First-principles data

- Dy11V4Hg9 [Cmmm]: PBE cell volume (Z = 2) 1184 Å³, volume per atom 24.66 Å³
- ordered Al0.5Ga0.5Te [P4/mmm]: OFR2 volume of the conventional unit cell (4 atoms) 97.22 Å³
- MnFe5Ni6 [C2/m]: PBEsol cell volume (Z = 2) 258.7 Å³
- C15 GdAl2: optB88-vdW unit cell volume (24 atoms) 494.4 Å³